According to r2SCAN meta-GGA, rutile-type iridium oxide has a colour CIELAB (L*) of 45, a colour CIELAB (a*) of 15, a colour CIELAB (b*) of -2 and a colour CIELAB (C*) of 15. At the r²SCAN+U level, a (110)-oriented surface of Ca₃Mn₂Si₃O₁₂ in I4₁/a (top layer a half layer of O, then 3 O, from the bulk band edges) shows a surface electron affinity of 4.39 eV. At the r2SCAN meta-GGA level, PdAlO₂ in R-3m shows a volume of 10.4 Å³/atom. According to r²SCAN+rVV10, In₂₄.₈Ga₁₅.₂O₆₀ glass (remark: a learned potential made the glass; this method failed its lab check; its conductivities tend to be low) has a Allen-Feldman thermal conductivity at 300 K of 0.793 W/(m K) and a thermal diffusivity at 300 K of 0.313 mm²/s. At the r²SCAN+rVV10 level, SiC₀.₃₅₁ glass (mass density 2.414 g cm⁻³) (remark: a learned potential made the glass) shows a harmonic heat capacity (100 K) of 0.240 J/(g K), a harmonic heat capacity (150 K) of 0.417 J/(g K), a harmonic heat capacity (200 K) of 0.560 J/(g K), a harmonic heat capacity (250 K) of 0.668 J/(g K), a harmonic heat capacity (300 K) of 0.748 J/(g K) and a harmonic heat capacity (400 K) of 0.851 J/(g K). According to r2SCAN meta-GGA, AgVOF₄ in P2₁/c has a bulk modulus of 27 GPa. According to vdW-DF3-opt1, CsBeAs in P4/nmm (remark: without LO-TO splitting) has a top optical phonon of 494 cm-1. According to HSE06 hybrid DFT, V_Si-mediated Ge_Si diffusion in silicon carbide (SiC) (4H, q=-2, unpaired electrons: 2) (remark: this method missed its lab check) has a migration barrier (within the (0 0 1) plane) of 3.05 eV. At the r²SCAN+U level, CaNi2O4 in P2/c shows an electrons per atom (filled shells, Ni 3d) of 8.1, a band centre from the valence band top (filled shells, Ni 3d) of -3.56 eV, an electrons per atom (filled shells, O 2p) of 5.1 and a band centre from the valence band top (filled shells, O 2p) of -3.26 eV. According to r²SCAN+rVV10, the Pd(100)/TaON(111) interface (remark: this method failed a lab check: work of separation) has a work of separation of 1.93 J/m². According to r²SCAN+U, NaPu₂F₇ in R-3m has a mean Bader basin volume (Na) of 9.0 Å³, a mean Bader basin volume (Pu) of 17.9 Å³ and a mean Bader basin volume (F) of 15.8 Å³. According to r2SCAN meta-GGA, CrTiN in P4/nmm has an elastic constant (C11) of 424 GPa, an elastic constant (C12) of 130 GPa, an elastic constant (C13) of 63.7 GPa, an elastic constant (C33) of 358 GPa, an elastic constant (C44) of 145 GPa and an elastic constant (C66) of 193 GPa.